crystal, theory, remark, sheet density [10¹²/cm²], mean barrier height [eV], least buckling of a nitride plane [Å], depth of the electron gas [Å], subband splitting [eV]
TiN contact on −1.5%-strained GaN with a 10 ML AlN interlayer and In in channel plane 2, PBE, planes in order from the GaN, 23.2, 1.87, 0.60, 3.78, 0.971